Calculated properties

Within r2SCAN+rVV10, La3PTe2 [P-3m1, trigonal] is found to have a mean energy of the filled tellurium 5s states measured from the Fermi level of -12.13 eV, an occupation n_5p per Te atom of 4.4 and a mean energy of the filled tellurium 5p states measured from the Fermi level of -3.88 eV.